Simulation summary

Q: What does r2SCAN+SOC give for Co₇Ni₂Sc₃ (#166)?
A: The orbital moments (spins along c, Ni) is 0.040 μB and the orbital moments (spins along a, Ni) is 0.036 μB.

Q: What does r2SCAN+SOC give for CrFe₂NPt (#123)?
A: The orbital moments (spins along c, Cr) is 0.027 μB and the orbital moments (spins along c, Pt) is 0.069 μB.